Computed values

Formula & Space group & Method & Result \\
\hline
Ag$_5$NO$_4$Se & P4/nmm & MACE-MPA-0 (machine-learned potential) & shear modulus (Hill average) 15.64 GPa; Young's modulus (Hill average) 42.66 GPa; elastic constant C11 70.18 GPa; elastic constant C12 44.64 GPa; elastic constant C13 44.57 GPa; elastic constant C33 62.04 GPa \\
ScAgSi & P$\bar{6}$2m & MACE-MPA-0 (machine-learned potential) & shear modulus (Hill average) 62.36 GPa; Young's modulus (Hill average) 154.5 GPa; elastic constant C11 172.0 GPa; elastic constant C12 49.69 GPa; elastic constant C13 70.90 GPa; elastic constant C33 160.0 GPa \\
Mg2AlGaTe2Se3 & C2/m & PET-OMAD-S+D3(BJ) (machine-learned potential) & shear modulus (Hill average) 17.03 GPa; Young's modulus (Hill average) 45.34 GPa; highest zone-centre vibration of the computed cell 370.0 cm⁻¹; energy of mixing from Mg2Ga2Te2Se3 and Mg2Al2Te2Se3 in the P-3m1 structure -0.971 meV/atom; Poisson's ratio (Hill average) 0.331 \\
FeAlO4 & I41md & CHGNet 0.3.0 (machine-learned potential) & shear modulus (Hill average) 51.61 GPa; Young's modulus (Hill average) 136.5 GPa; Poisson's ratio (Hill average) 0.323; longitudinal speed of sound in a polycrystal 6.869 km/s; transverse speed of sound in a polycrystal 3.515 km/s; elastic Debye temperature 549.2 K \\